[r2SCAN+rVV10] MgNi2Bi4 (Cmcm), neutral Ni vacancy, site 4c at 0 0.4 0.25, Ni-rich: formation energy before relaxation = 0.75 eV, total moment difference (final − initial) = 0.0 Bohr magnetons
[r²SCAN] La1 O2 Rb1 (#166), neutral V(La) center, La-rich: formation energy before relaxation = 13.88 eV, total moment difference (final − initial) = 1 Bohr magnetons